Computed values

We ran HISS on MnPt₃Ni₁₂ (space group P4/mmm, no. 123) (constrained to the MnCo₃Ni₁₂ lattice) and found that its computed band gap is 0.00 eV.

We ran r2SCAN on Ni₄ZnSi (space group C2/m, no. 12) and found that its free-carrier plasma energy without interband screening is 5.35 eV, its minimum Drude plasma frequency over polarization directions is 5.11 eV, its lowest plasmon energy ħω_pl is 18.71 eV, its −ε′/ε″ (633 nm) is 0.56, its percentage of solar radiation absorbed by an opaque slab is 36 % and its light transmittance τv of a 10 nm layer is 35 %.

When NiSiP (space group F-43m) is calculated with r2SCAN, the formation energy per atom is -0.12 eV/atom.

We ran r2SCAN on Ca₂Ag₆In (space group P3̄m1, no. 164) and found that its ε2 at 0.5 eV excluding the intraband (Drude) term is 101, its ε2 at 0.75 eV excluding the intraband (Drude) term is 74, its ε2 at 1 eV excluding the intraband (Drude) term is 50, its ε2 at 1.25 eV excluding the intraband (Drude) term is 28, its ε2 at 1.5 eV excluding the intraband (Drude) term is 19 and its ε2 at 2 eV excluding the intraband (Drude) term is 10.

We ran r2SCAN+rVV10 on Na₃Nd₂SbSe₆ (space group C2/m, no. 12) and found that its Nd 5d orbital occupancy per atom is 1.8, its Sb 5s orbital occupancy per atom is 1.9, its occupied Sb 5s band centre relative to the VBM is -7.77 eV, its Sb 5p orbital occupancy per atom is 2.3, its Se 4p orbital occupancy per atom is 4.8 and its occupied Se 4p band centre relative to the VBM is -1.84 eV.

When an Al-for-Ti substitution (AlTi) in Ba₄TiN₄ (space group P1̄, no. 2) is calculated with r2SCAN with HSE06 band edges, the unpaired-spin count for q = +2 is 1, the unpaired-spin count for q = +1 is 0.00 and the unpaired-spin count for q = -1 is 0.00.

We ran r2SCAN on the Mg-Mg pair (MgSi–MgSi) in quartz (silica) (space group P3₂21, no. 154) (remark: Mg_Si–Mg_Si(-4) may not be converged; Mg_Si–Mg_Si can rearrange into a lower defect) and found that its complex binding energy (positive if bound) for Mg_Si′′ + Mg_Si′′ ⇌ (Mg_Si–Mg_Si)′′′′ is -2.74 eV.

We ran r2SCAN on Ca₂MgAuN (space group P4/mmm, no. 123) and found that its wavelength at the reflectance minimum is 610 nm and its dip reflectance is 17 %.